Simulation summary

With WC, we obtain for ordered Hf₀.₅Ti₀.₅Au in P4mm a volume of 18 Å³ per atom.